Simulation summary

| formula | symmetry | system | method | Sommerfeld coefficient [mJ/(mol K²)] |
|---|---|---|---|---|
| intermetallic Zr2TiCu | #123 | - | PBEsol+DMFT | 7.732 |
| Nb6ON5 | #139 | - | PBEsol+DMFT | 19.72 |
| TaNbN | P31m | - | PBEsol+DMFT | 2.784 |
| intermetallic V3Rh3Co2 | #71 | under 8 GPa pressure | PBEsol+DMFT | 35.088 |
| Ti2W3CN4 | #156 | - | PBEsol+DMFT | 14.15 |
| Co2TaSi2 | I4/mmm | -2.4% biaxial strain in the (100) plane | PBEsol+DMFT | 6.250 |
| intermetallic Sr2PdAg3Ga4 | #115 | - | PBEsol+DMFT | 11.83 |
| V3N (vanadium nitride) | #182 | lattice fixed to that of W3N | PBEsol+DMFT | 14.064 |
| MoSi3C4 | #25 | ordered, space group Pmm2 | PBEsol+DMFT | 8.720 |
| intermetallic Nb2CoAl3 | #65 | - | PBEsol+DMFT | 18.654 |
| intermetallic LuNiGa | #187 | - | PBEsol+DMFT | 5.322 |
| ScTi5Zn7 | R3m | - | PBEsol+DMFT | 56.28 |
| Nb2CuCS2 | #156 | - | PBEsol+DMFT | 3.984 |
| WV2C3 (tungsten vanadium carbide) | #38 | - | PBEsol+DMFT | 16.242 |
| RuCo4In3 | P4/mmm | - | PBEsol+DMFT | 70.712 |
| NiAuSnSb (nickel gold tin antimonide) | #156 | (11-20) facet, 4.1 Å slab | PBEsol+DMFT | 5.544 |
| PdNi4S8 (palladium nickel sulfide) | #216 | - | PBEsol+DMFT | 12.73 |
| V4N3 | R-3m | on the lattice of Ti4N3 | PBEsol+DMFT | 18.676 |
| intermetallic IrNiCu | #156 | - | PBEsol+DMFT | 13.557 |
| Mn3B4 (manganese boride) | #71 | under biaxial strain of +2% in the (010) plane, other dimensions fixed | PBEsol+DMFT | 80.64 |
| intermetallic TiZrBi | #129 | - | PBEsol+DMFT | 17.460 |
| D019 MoCo3 | P63/mmc | +0.5% biaxial strain in the (0001) plane | PBEsol+DMFT | 16.656 |
| Y2Fe4SnSi3 (yttrium iron tin silicide) | #38 | - | PBEsol+DMFT | 68.44 |
| MgNi2 | Pnma | on the lattice of MgPd2 | PBEsol+DMFT | 17.652 |